Within PBEsol, SnIn in C2/m, No. 12 is found to have a conventional cell volume of 103.4 Å³, a number of formula units Z of 2 and a volume per atom of 25.85 Å³.
Within PBEsol, SnGeO4 in I4_1/a, No. 88 is found to have a unit cell volume of 249.4 Å³ and a number of formula units Z of 4.
Sc3FeO6 in Pna2_1, No. 33 was studied in HSE06, where its conventional cell volume equals 476.8 Å³, its number of formula units Z equals 4 and its volume per atom equals 11.92 Å³.
SnSrS3 in R3m, No. 160 was studied in PET-OMat-S (machine-learned potential), where its unit cell volume (hexagonal axes) equals 367.8 Å³ and its number of atoms in the cell equals 15.